Computed values

1. C_Si at the C49-TiSi2(131)/Si(111) interface, at a coverage of 1.3 × 10¹⁴ atoms cm⁻²: r²SCAN (remark: another sort of site lies lower; an idealized interface; this method failed its lab check) interfacial segregation energy (Si bulk reference) -0.51 eV, E_seg (bulk C49-TiSi2 → interface) -1.01 eV, transfer energy of the impurity from bulk Si to bulk C49-TiSi2 0.50 eV, ΔΦBn (doped − undoped) -0.03 eV
2. N substituting for As or P at the In0.5Al0.5As/InP(001) interface, at a coverage of 1.43 × 10¹⁴ atoms cm⁻²: HSE06 interfacial segregation energy relative to bulk InP -0.32 eV, interfacial segregation energy relative to bulk In0.5Al0.5As 0.24 eV, energy change on moving the impurity from the interior of InP to the interior of In0.5Al0.5As -0.56 eV, shift in band alignment of In0.5Al0.5As with respect to InP -0.01 eV
3. Pt substituting for Mo at the MoSi2(110)/Si(111) interface, at a coverage of 1.95 × 10¹⁴ atoms cm⁻²: r²SCAN (remark: another sort of site lies lower; a nearly equal site gives another shift; the contact is strongly strained; a lone dopant may differ; an idealized interface; this method failed its lab check) interfacial segregation energy relative to bulk MoSi2 -1.72 eV
4. Cl as an interstitial at the interface of GaP on Si(001), 1.69×10¹⁴ per cm²: HSE06 interfacial segregation energy (Si bulk reference) -0.05 eV
5. ScSi(010)/Si(001) interface with interstitial O, at a coverage of 1.69 × 10¹⁴ atoms cm⁻²: HSE06 (remark: an idealized interface; the same calculation in r2SCAN failed its lab check) interfacial segregation energy (Si bulk reference) -1.23 eV, interfacial segregation energy relative to bulk ScSi -0.09 eV, partitioning energy (bulk ScSi minus bulk Si) -1.14 eV
6. Pd in place of Ni at the interface of NiSi0.5Ge0.5(010) on Si0.5Ge0.5(001), 0.81×10¹⁴ per cm²: r²SCAN (remark: an idealized interface; this method failed its lab check) interfacial segregation energy relative to bulk NiSi0.5Ge0.5 -0.24 eV, ΔΦBn (doped − undoped) -0.01 eV
7. Cd in place of Al or Ga at the interface of Al0.5Ga0.5As on GaAs(001), 0.78×10¹⁴ per cm²: r²SCAN interfacial segregation energy relative to bulk GaAs 0.03 eV, interfacial segregation energy relative to bulk Al0.5Ga0.5As -0.03 eV